Calculated properties

At the r2SCAN level, the Y-Sc compound YSc7 [#225] shows an energy above hull of 90 meV/atom, a cohesive energy of 3.95 eV/atom, a states at Fermi level of 1.08 per eV per atom, an unenhanced Sommerfeld coefficient of 20.32 mJ/(mol K²) and a density of 3.18 g/cm³. At the r2SCAN level, Hf2Fe9Al8 [R-3m] shows an energy above hull of 0.0 meV/atom, a cohesive energy of 4.72 eV/atom, a states at Fermi level of 0.36 per eV per atom, an unenhanced Sommerfeld coefficient of 16.0 mJ/(mol K²), a density of 6.77 g/cm³ and a formation energy with spin-orbit coupling of -0.327 eV/atom. At the r2SCAN level, GeMoO4 [#109] shows an energy above hull of 83 meV/atom, a cohesive energy of 5.36 eV/atom, a states at Fermi level of 0.13 per eV per atom, an unenhanced Sommerfeld coefficient of 1.80 mJ/(mol K²) and a density of 6.19 g/cm³. According to r2SCAN, the Y-Ni-Al compound YNi2Al5 [#139] has an energy above hull of 83 meV/atom, a cohesive energy of 4.46 eV/atom, a states at Fermi level of 0.35 per eV per atom, an unenhanced Sommerfeld coefficient of 6.56 mJ/(mol K²) and a density of 4.56 g/cm³. At the r2SCAN level, the zirconium ruthenium antimonide Zr5RuSb3 [#193] shows an energy above hull of 82 meV/atom, a cohesive energy of 5.43 eV/atom, a states at Fermi level of 0.94 per eV per atom, an unenhanced Sommerfeld coefficient of 19.98 mJ/(mol K²), a density of 7.98 g/cm³ and a formation energy with spin-orbit coupling of -0.722 eV/atom. At the r2SCAN level, TiNbCAs [#186] shows an energy above hull of 0.0 meV/atom, a cohesive energy of 6.32 eV/atom, a states at Fermi level of 0.21 per eV per atom, an unenhanced Sommerfeld coefficient of 1.96 mJ/(mol K²) and a density of 6.86 g/cm³. According to r2SCAN, the Sc-Nb compound Sc2Nb [#12] has an energy above hull of 80 meV/atom, a cohesive energy of 4.75 eV/atom, a states at Fermi level of 0.85 per eV per atom, an unenhanced Sommerfeld coefficient of 6.00 mJ/(mol K²) and a density of 4.62 g/cm³. At the r2SCAN level, La8Ga2Si [C2/m] shows an energy above hull of 47 meV/atom, a cohesive energy of 4.19 eV/atom, a states at Fermi level of 0.92 per eV per atom, an unenhanced Sommerfeld coefficient of 23.8 mJ/(mol K²) and a density of 6.33 g/cm³. According to r2SCAN, CH3NH3PoI3 [Pm] has an energy above hull of 58 meV/atom, a cohesive energy of 2.99 eV/atom, a states at Fermi level of 0.10 per eV per atom, an unenhanced Sommerfeld coefficient of 2.9 mJ/(mol K²), a density of 4.01 g/cm³ and a formation energy with spin-orbit coupling of -0.304 eV/atom. According to r2SCAN, the zirconium copper nitride Zr4CuN2 [#63] has an energy above hull of 0.0 meV/atom, a cohesive energy of 6.42 eV/atom, a states at Fermi level of 0.40 per eV per atom, an unenhanced Sommerfeld coefficient of 6.65 mJ/(mol K²) and a density of 7.08 g/cm³. Experimentally, Mo2C (P-3m1) has a density of 9.06 g/cm³ (Mo2C type, hexagonal, x-ray). Experimentally, Mo2C (alpha-Mo2C, orthorhombic, Pbcn) has a Sommerfeld coefficient of 6.81 mJ/(mol K²) (polycrystal, nominal composition Mo0.65C0.35, calorimetry). Experimentally, Mo2C (β, hexagonal, P63/mmc) has a cohesive energy of 7.18 eV per atom (atomization energy from thermochemical data at 298 K). According to r2SCAN, molybdenum hemicarbide (Mo2C) [#164] has an energy above hull of 66 meV/atom, a cohesive energy of 6.36 eV/atom, a states at Fermi level of 0.45 per eV per atom, an unenhanced Sommerfeld coefficient of 3.18 mJ/(mol K²) and a density of 9.04 g/cm³. At the r2SCAN level, the Ca-Cu-In compound Ca3Cu2In7 [#166] shows an energy above hull of 116 meV/atom, a cohesive energy of 2.91 eV/atom, a states at Fermi level of 0.36 per eV per atom, an unenhanced Sommerfeld coefficient of 10.3 mJ/(mol K²) and a density of 6.06 g/cm³. At the r2SCAN level, NbPd [P4/mmm] shows an energy above hull of 36 meV/atom, a cohesive energy of 5.57 eV/atom, a states at Fermi level of 0.79 per eV per atom, an unenhanced Sommerfeld coefficient of 3.74 mJ/(mol K²) and a density of 10.28 g/cm³. At the r2SCAN level, the Ba-Mg-Au compound BaMgAu2 [#166] shows an energy above hull of 18 meV/atom, a cohesive energy of 3.36 eV/atom, a states at Fermi level of 0.50 per eV per atom, an unenhanced Sommerfeld coefficient of 4.68 mJ/(mol K²), a density of 8.55 g/cm³ and a formation energy with spin-orbit coupling of -0.713 eV/atom. At the r2SCAN+rVV10 level, the strontium aluminum antimonide Sr6AlSb2 [#189] shows an energy above hull of 42 meV/atom, a cohesive energy of 3.08 eV/atom, a states at Fermi level of 0.32 per eV per atom, an unenhanced Sommerfeld coefficient of 6.75 mJ/(mol K²), a density of 3.93 g/cm³ and a formation energy with spin-orbit coupling of -0.745 eV/atom. According to r2SCAN+rVV10, the cobalt titanium selenide CoTiSe4 [#10] has an energy above hull of 94 meV/atom, a cohesive energy of 4.19 eV/atom, a states at Fermi level of 0.46 per eV per atom, an unenhanced Sommerfeld coefficient of 6.48 mJ/(mol K²) and a density of 5.74 g/cm³.